Computed values

Task: estimate the r²SCAN result for monoclinic Mg₃Al₁₄O₂₄ (space group Cm, monoclinic) (T = 600 K).
Answer: frequency below which phonons contribute 50% of κ_L in 100 nm grains 118 cm⁻¹ and frequency below which phonons contribute 90% of κ_L in 100 nm grains 240 cm⁻¹

Q: What does r²SCAN give for 24R-SiC (space group R3m, rhombohedral) (T = 300 K)?
A: The frequency below which phonons contribute 50% of κ_L in 100 nm grains is 302 cm⁻¹ and the frequency below which phonons contribute 90% of κ_L in 100 nm grains is 460 cm⁻¹.

Q: What does r2SCAN+U give for delafossite CuFeO₂ (T = 300 K)?
A: The frequency below which phonons contribute 50% of κ_L in 100 nm grains is 123 cm⁻¹ and the frequency below which phonons contribute 90% of κ_L in 100 nm grains is 262 cm⁻¹.

Task: estimate the r2SCAN+U result for MnPt3O6 (space group Cmmm) (at 600 K).
Answer: frequency below which phonons contribute 50% of κ_L in 100 nm grains 98 cm⁻¹ and frequency below which phonons contribute 90% of κ_L in 100 nm grains 252 cm⁻¹

Q: What does r2SCAN+rVV10 give for orthorhombic Cs₂Pd₃Se₄ (space group Fmmm, orthorhombic) (T = 300 K)?
A: The frequency below which phonons contribute 50% of κ_L in 100 nm grains is 42 cm⁻¹ and the frequency below which phonons contribute 90% of κ_L in 100 nm grains is 109 cm⁻¹.

Q: What does r²SCAN give for monoclinic Sm₃SbO₃ (space group C2/m, monoclinic) (T = 300 K)?
A: The frequency below which phonons contribute 50% of κ_L in 100 nm grains is 60 cm⁻¹ and the frequency below which phonons contribute 90% of κ_L in 100 nm grains is 155 cm⁻¹.

Q: What does r²SCAN give for monoclinic Rb₂Ti₆O₁₃ (space group C2/m, monoclinic) (T = 300 K)?
A: The frequency below which phonons contribute 50% of κ_L in 100 nm grains is 98 cm⁻¹ and the frequency below which phonons contribute 90% of κ_L in 100 nm grains is 333 cm⁻¹.

Task: estimate the r²SCAN result for cubic Li₄Al₃Ge₃O₁₂Br (space group P4̄3n, cubic) (T = 600 K).
Answer: frequency below which phonons contribute 50% of κ_L in 100 nm grains 53 cm⁻¹ and frequency below which phonons contribute 90% of κ_L in 100 nm grains 151 cm⁻¹

Q: What does r2SCAN+U give for monoclinic La₂Ni₂O₅ (space group C2/c, monoclinic) (T = 300 K)?
A: The frequency below which phonons contribute 50% of κ_L in 100 nm grains is 61 cm⁻¹ and the frequency below which phonons contribute 90% of κ_L in 100 nm grains is 260 cm⁻¹.

Q: What does r2SCAN+rVV10 give for monoclinic CrPSe₃S (space group C2/m, monoclinic) (T = 600 K)?
A: The frequency below which phonons contribute 50% of κ_L in 100 nm grains is 43 cm⁻¹ and the frequency below which phonons contribute 90% of κ_L in 100 nm grains is 103 cm⁻¹.

Q: What does r2SCAN+U give for orthorhombic Y₃VO₆ (space group Cmc2₁, orthorhombic) (T = 600 K)?
A: The frequency below which phonons contribute 50% of κ_L in 100 nm grains is 70 cm⁻¹ and the frequency below which phonons contribute 90% of κ_L in 100 nm grains is 253 cm⁻¹.

Q: What does r²SCAN give for hexagonal CaMgSn (space group P6̄2m, hexagonal) (T = 600 K)?
A: The frequency below which phonons contribute 50% of κ_L in 100 nm grains is 56 cm⁻¹ and the frequency below which phonons contribute 90% of κ_L in 100 nm grains is 103 cm⁻¹.